Computed values

SiO₂ (001) [P4₁2₁2] on top of LiZnN (110), coincidence cell 3
functional: r2SCAN+rVV10
shortest distance across: 1.71 Å

Zn (0001) on top of YCuS₂ (001)
functional: r2SCAN+rVV10
shortest distance across: 2.44 Å
interface dipole: 0.09 eV

Ga₂AsP (001) [zincblende (100)] on top of ZnGeAs₂ (100), coincidence cell 3
functional: r2SCAN+rVV10
shortest distance across: 2.40 Å

C2/m NbAs2(001) on R-3m SrCN2(01-12)
functional: r2SCAN+rVV10
shortest distance across: 2.17 Å
interface dipole: 2.25 eV

Cu (111) on top of YTaO₄ (010)
functional: r2SCAN+rVV10
shortest distance across: 2.12 Å
interface dipole: 0.933 eV

HoAs (100) on top of Tb₂O₂Te (103)
functional: r2SCAN+rVV10
shortest distance across: 2.22 Å
interface dipole: 0.31 eV

TiSi₂ (010) [Cmcm] on top of ZrN (100)
functional: r2SCAN+rVV10
shortest distance across: 2.83 Å

TiAl (110) on top of InP (110)
functional: r2SCAN+rVV10
shortest distance across: 2.43 Å
interface dipole: -0.43 eV